Simulation summary

Task: estimate the HSE result for ZnTiN2 (space group P21).
Answer: calculated minimum direct band gap 2.92 eV

Task: estimate the r²SCANh result for Li2MnGaN4 (space group I-4).
Answer: calculated minimum direct band gap 1.37 eV, ρ 3.72 g/cm3 and signed distance to the hull of all other phases (positive above) 387 meV atom⁻¹

Task: estimate the HSE06+BSE result for Ga5H9 (space group I4mm).
Answer: binding energy of the lowest zero-momentum exciton 0.609 eV, photon energy of the first optically allowed exciton resonance 2.649 eV, power reflection coefficient at 589 nm 16.20 % and RI at 589 nm 2.348

Task: estimate the r²SCAN with spin–orbit coupling result for Hf2TeS6 (space group C2/m).
Answer: SOC-induced valence-band spin splitting 0.00 meV, valence-band spin-splitting strength αv 0.00 eV Å, conduction-electron spin splitting 0.00 meV and SOC-induced spin-splitting parameter α (conduction band) 0.00 eV Å

Q: What does r²SCAN give for the 119Sn Mössbauer spectrum of Ba2Zn3Al4Sn (space group P-4m2)?
A: The Sn isomer shift relative to CaSnO3 or SnO2 is 1.94 mm/s, the electric quadrupole splitting at the tin nucleus is 1.01 mm/s, the main component Vzz of the EFG tensor at Sn is -12.2 ×10²¹ V/m² and the Sn-site field-gradient asymmetry parameter is 0.00.

Task: estimate the r²SCAN result for the (01-11) face of anti-CdI2-type dititanium oxide.
Answer: specific surface energy 1.82 J/m2

Q: What does r²SCAN give for Ni3Co3Te8 (space group R-3m)?
A: The modulus of rigidity (G) is 39.4 GPa, the elastic modulus is 103 GPa, the ν is 0.31, the ρ is 7.71 g/cm3, the B is 89.4 GPa and the Ranganathan–Ostoja-Starzewski anisotropy index is 0.07.

Task: estimate the r²SCAN+rVV10 result for Rb2TbHoTe4 (space group P2/m) (remark: 4f levels left out).
Answer: energy above the hull (EAH) 0.0 meV atom⁻¹, ρ 5.70 g/cm3 and spin-orbit-corrected formation energy per atom -1.635 eV per atom

Q: What does r²SCAN give for La2BiO5 (space group C2)?
A: The low-frequency dielectric constant is 20.8.

Q: What does GGA-PBEsol give for FePd4Mn4 (space group C2/m) (remark: not the ground state)?
A: The net magnetic moment μ is 2.13 μ_B/atom.

Q: What does GGA-PBEsol give for Ta2Al3 (space group Fdd2)?
A: The E_form is -0.20 eV per atom.
Experiment gives Ta2Al3 (phase not stated) a formation enthalpy of -94.6 kJ/mol (298 K, Knudsen effusion mass spectrometry).

Task: estimate the HSE result for ScO2 (space group C2/m) (+3% uniaxial strain along [100]).
Answer: calculated electronic band gap 5.22 eV

Task: estimate the PET-OMat-S (machine-learned potential) result for MoCr4Al (space group F-43m).
Answer: compression modulus 224 GPa

Task: estimate the r²SCAN result for CaAuIn (space group Pnma).
Answer: vib. free energy (50 K) 19 meV atom⁻¹, vib. free energy (100 K) 12 meV atom⁻¹, vib. free energy (200 K) -16 meV atom⁻¹, vib. free energy (298 K) -56 meV atom⁻¹, vib. free energy (600 K) -222 meV atom⁻¹ and vib. free energy (1000 K) -503 meV atom⁻¹

Task: estimate the PBEsol+DMFT result for CrRh2Sn (space group I4/mmm) (uniaxial strain ε = -2% along [110]).
Answer: largest local d moment surviving at long times in the paramagnet 3.398 μB and largest instantaneous d-electron local moment 3.658 μB

Q: What does r²SCAN give for bilayer strontium ruthenate (space group Ccce) (at a temperature of 300 K)?
A: The κ_lat is 1.5 W m⁻¹ K⁻¹, the isotope-pure lattice thermal conductivity (LTC) is 1.5 W m⁻¹ K⁻¹, the lattice contribution to the thermal conductivity with 100 nm grains is 1.4 W m⁻¹ K⁻¹, the lattice thermal diffusivity αL is 0.56 mm²/s, the volumetric heat capacity at constant volume is 2.62 MJ/(m³ K) and the anharmonic phonon line width in % of frequency (heat-capacity-weighted average) is 5.4.